First-principles data

1. MgRh2Sb (Fm-3m, #225): DFT-r2SCAN interband part of Im ε(ω) at a photon energy of 3 eV 13, interband part of Im ε(ω) at a photon energy of 5 eV 8.9